Ag2InGaSe4 (I-4, #82) by HSE06 with spin-orbit coupling => inversion energy by HSE06 (negative if inverted) 1.20 eV, band gap by HSE06 with spin-orbit coupling 1.20 eV, topological band gap by HSE06 0.00 eV